{"formula": "B2 MnPd", "sg": "Pm-3m", "case": "-1% biaxial strain in the (110) plane", "xc": "PET-OMat-S (machine-learned potential)", "remark": "not the ground state", "strain energy per atom [meV atom⁻¹]": 2.070, "mean biaxial stress (tension positive) [GPa]": -2.223}
{"formula": "In4BAs3Sb2", "sg": "Cm", "case": "+2% biaxial strain in the (001) plane", "xc": "r2SCAN", "strain energy per atom [meV atom⁻¹]": 6.710, "mean biaxial stress (tension positive) [GPa]": 1.965}
{"formula": "SrBi2B4O10", "sg": "P-1", "xc": "r2SCAN", "single-crystal elastic constant C24 [GPa]": -7.8, "single-crystal elastic constant C25 [GPa]": -6.6, "single-crystal elastic constant C26 [GPa]": -10.0, "single-crystal elastic constant C34 [GPa]": 5.4, "single-crystal elastic constant C35 [GPa]": 0.4, "single-crystal elastic constant C36 [GPa]": -8.5}
{"formula": "triclinic Ca4TiN4", "sg": "P-1, No. 2", "case": "Sm_Ca center, on the 2i (0.27, 0.52, 0.93) site", "xc": "r2SCAN with HSE06 band edges", "zero-phonon line for hole capture in charge state 0 [eV]": 2.33, "Franck-Condon shift d_FC for capture of a hole by a center of charge 0 [eV]": 0.57, "average phonon energy for hole capture in charge state 0 [meV]": 48, "lower bound on the HR factor for hole capture at charge 0": 11.8, "classical barrier for nonradiative hole capture in charge state 0 [eV]": 1.35, "PL peak position for radiative hole capture by the 0 charge state [eV]": 1.76}
{"formula": "NaIO3", "sg": "Pnma", "xc": "r2SCAN", "highest polar longitudinal optical phonon frequency [cm-1]": 831}
{"formula": "tetragonal MgCu5Ge2", "sg": "P4/mmm, No. 123", "xc": "r2SCAN", "Cu 3d PDOS per atom integrated over occupied states": 9.8, "centroid of the occupied Cu 3d PDOS (E_F = 0) [eV]": -3.64, "Ge 4s PDOS per atom integrated over occupied states": 1.6, "centroid of the occupied Ge 4s PDOS (E_F = 0) [eV]": -9.32, "Ge 4p PDOS per atom integrated over occupied states": 3.7, "centroid of the occupied Ge 4p PDOS (E_F = 0) [eV]": -4.18}
{"formula": "tetragonal MgZnS2", "sg": "P-4m2, No. 115", "xc": "DD-RSH-CAM with spin-orbit coupling", "calculated E_gap [eV]": 4.68}
{"formula": "tetragonal Li3ReO4", "sg": "I-42m, No. 121", "xc": "SCAN", "calculated E_g (direct) [eV]": 1.153}
{"formula": "orthorhombic ZnAlON", "sg": "Pca2_1, No. 29", "case": "electron transport", "xc": "HSE06 + spin-orbit coupling", "thermoelectric power (TEP) at room temperature with doping of 1e+18 per cubic centimetre [uV/K]": -345, "thermoelectric power (TEP) at room temperature with doping of 1e+19 per cubic centimetre [uV/K]": -161, "thermoelectric power (TEP) at room temperature with doping of 1e+20 per cubic centimetre [uV/K]": -45}
{"formula": "cubic ZnS(110)/tetragonal InGaP2(001) [zincblende (100)]", "xc": "r2SCAN+rVV10", "separation work [J m⁻²]": 0.55, "shortest nearest-neighbor distance across the interface [Å]": 2.26, "interface dipole (ID) [eV]": 0.60}
{"formula": "orthorhombic InSiP3", "sg": "Pnma, No. 62", "case": "S_P center, crystallographic site 4c, frac. coords. [0.13, 0.25, 0.1]", "xc": "r2SCAN with HSE06 band edges", "charge-state transition level (+1/0) referenced to the VBM [eV]": 0.49, "charge-state transition level (+1/0) under the CBM [eV]": 0.01}
{"formula": "Ni2B", "sg": "I4/mcm", "case": "Cl substituting for B, 1 in 8", "xc": "PBEsol", "average DOS within approximately ±0.4 eV of the Fermi level [states/eV per atom]": 0.607}
{"formula": "hexagonal Mg3Ir", "sg": "P6_3/mmc, No. 194", "xc": "r2SCAN", "remark": "metallic, and in good metals electrons carry most of the heat", "B/G": 2.56, "longitudinal sound velocity [km s⁻¹]": 4.60, "sound velocity v_T (shear mode) [km s⁻¹]": 2.33, "average acoustic velocity [km s⁻¹]": 2.61, "Θ_D [K]": 294, "minimum lattice thermal conductivity κ_min [W m⁻¹ K⁻¹]": 0.74}
{"formula": "triclinic Ba2TeSe2S", "sg": "P1, No. 1", "xc": "HISS", "remark": "doubtful: the k-mesh, or the interpolation on it, may be too coarse", "calculated E_gap [eV]": 0.60}
{"formula": "Pt2GeP2S", "sg": "Pc", "xc": "HSE06", "magnetization M [Bohr magnetons per atom]": 0.00}
{"formula": "tetragonal Sc5Bi4Se", "sg": "I4/m, No. 87", "xc": "PBEsol", "average DOS within approximately ±0.2 eV of the Fermi level [states/eV per atom]": 0.338}
{"formula": "tetragonal Sr2Pd3AuGe4", "sg": "P-4m2, No. 115", "xc": "r2SCAN", "perceptual lightness L*": 84, "CIELAB a* (+ red, − green)": -2, "CIE 1976 b* coordinate": 16, "chroma C*": 17}
{"formula": "tetragonal Y2NiAl4Ge2", "sg": "I4/mmm, No. 139", "xc": "r2SCAN", "Ni–Al nearest-neighbor distance [Å]": 2.44, "Al–Ge nearest-neighbor distance [Å]": 2.75, "Y–Ge nearest-neighbor distance [Å]": 2.95}
{"formula": "Ca16PdSi7O32", "sg": "Cm", "xc": "r2SCAN", "remark": "the magnetic order is undecided", "site magnetic moment (max.) [μ_B]": 0.71, "saturation magnetization [T]": 0.03, "energetic preference for ferromagnetism over the lowest-lying alternative ordering [meV per magnetic atom]": 0.0}
{"formula": "orthorhombic Ba5SrMg6", "sg": "Immm, No. 71", "xc": "r2SCAN", "reflectance trough wavelength [nm]": 720, "R at the reflectance dip [%]": 47}
{"formula": "amorphous W50Ir40Au10", "xc": "r2SCAN", "remark": "a learned potential made the glass; some cells are partly ordered", "harmonic phonon specific heat at 100 K [kJ/(kg K)]": 0.0983, "harmonic phonon specific heat at 150 K [kJ/(kg K)]": 0.115, "harmonic phonon specific heat at 200 K [kJ/(kg K)]": 0.122, "harmonic phonon specific heat at 250 K [kJ/(kg K)]": 0.126, "harmonic phonon specific heat at room temperature [kJ/(kg K)]": 0.128, "harmonic phonon specific heat at 400 K [kJ/(kg K)]": 0.130}
{"formula": "trigonal K3Nb2BiO9", "sg": "P-3m1, No. 164", "xc": "vdW-DF3-opt1", "atomic volume [Å³ per atom]": 13.3}
{"formula": "triclinic C11H6O4", "sg": "P-1, No. 2", "xc": "r2SCAN+rVV10", "calculated lowest direct bandgap [eV]": 3.18}
{"formula": "triclinic Ag4MgMo2Te8O24", "sg": "P1, No. 1", "xc": "r2SCAN+U", "electron effective mass along the a axis [m_0]": 2.7, "electron mass 20° off the [11−1] direction [m_0]": 27, "electron mass 11° off the [111] direction [m_0]": 46}
{"formula": "orthorhombic ZnGa4", "sg": "Fmmm, No. 69", "xc": "r2SCAN", "Zn 3d PDOS per atom integrated over occupied states": 10, "centroid of the occupied Zn 3d PDOS (E_F = 0) [eV]": -7.79, "Ga 4s PDOS per atom integrated over occupied states": 1.2, "centroid of the occupied Ga 4s PDOS (E_F = 0) [eV]": -5.46, "Ga 4p PDOS per atom integrated over occupied states": 1.9, "centroid of the occupied Ga 4p PDOS (E_F = 0) [eV]": -4.41}
{"formula": "orthorhombic Ca2Pd2Si", "sg": "Immm, No. 71", "xc": "r2SCAN", "resistivity ρ at 300 K [uOhm cm]": 19.8}
{"formula": "Ca6Ga5", "sg": "Immm", "xc": "r2SCAN", "average Bader volume of Ca [Å³]": 16.1, "average Bader volume of Ga [Å³]": 38.8}
{"formula": "AgCuP2S6", "sg": "C2/c", "xc": "r2SCAN", "calculated E_gap [eV]": 1.88}
{"formula": "RbAgS3", "sg": "C2/c", "xc": "r2SCAN+rVV10", "conduction-band density-of-states effective mass [m_0]": 0.51, "300 K effective density of conduction-band states N_C [cm⁻³]": 9.1e+18, "energy distance from the lowest conduction band to the next [eV]": 0.73, "hole effective mass m_h* [m_0]": 2.0, "hole DOS mass m_dh [m_0]": 4.6, "valence-band effective DOS at room temperature [cm⁻³]": 2.5e+20}
{"formula": "cubic NdRuSn3", "sg": "Pm-3n, No. 223", "xc": "r2SCAN", "single-crystal elastic constant C11 [GPa]": 150, "single-crystal elastic constant C12 [GPa]": 71.5, "single-crystal elastic constant C44 [GPa]": 40.0}
{"formula": "Fr5USe5", "sg": "C2/m", "xc": "r2SCAN+rVV10", "energy above the convex hull [meV atom⁻¹]": 37, "calculated density [g/cm^3]": 6.37, "DFT+SOC formation energy [eV atom⁻¹]": -1.320}
{"formula": "tetragonal LiGeBO4", "sg": "I-4, No. 82", "case": "electron transport", "xc": "r2SCAN + spin-orbit coupling", "thermoelectric power (TEP) at room temperature with doping of 1e+18 per cubic centimetre [uV/K]": -424, "thermoelectric power (TEP) at room temperature with doping of 1e+19 per cubic centimetre [uV/K]": -232, "thermoelectric power (TEP) at room temperature with doping of 1e+20 per cubic centimetre [uV/K]": -79}